{"compound": "RuTa2W", "space_group": "Fm-3m, No. 225", "system": "Mössbauer signal from 99Ru nuclei", "method": "r2SCAN", "ruthenium isomer shift referenced to metallic ruthenium [mm/s]": 0.00, "electric quadrupole interaction parameter eQV_zz for ruthenium [mm/s]": 0.00}
{"compound": "AcCa2KSe4", "space_group": "P2/m, No. 10", "method": "r2SCAN+rVV10", "ΔEf [eV per atom]": -2.16}